Computed values

According to HSE06, IrCrTa2 [P4/mmm] has a unit-cell volume (Z = 1) of 60.95 Å³ and a volume per atom of 15.24 Å³.

At the r2SCAN level, Rh2NiLa2 [Immm] shows a cell volume (10 atoms) of 207.4 Å³.

At the r2SCAN+rVV10 level, Rb2Ge2O3 [R-3m] shows a volume of the unit cell (hexagonal axes) of 420.6 Å³ and a number of atoms in the cell of 21.

According to PET-OMAD-S (machine-learned potential), BaPdGa6 [P4/mmm] has a volume of the conventional unit cell of 158.4 Å³, a number of atoms in the cell of 8 and a volume per atom of 19.80 Å³.